Nb1 Rh2 V1 (space group P4/mmm, No. 123) by r2SCAN+SOC → V orbital moment for magnetization along the a axis 0.001 μ_B
As1 Au1 Pd6 (space group C2/m, No. 12) by r2SCAN meta-GGA → product of resistivity and electron mean free path along the least favourable axis 14.5 ×10⁻¹⁶ Ω m²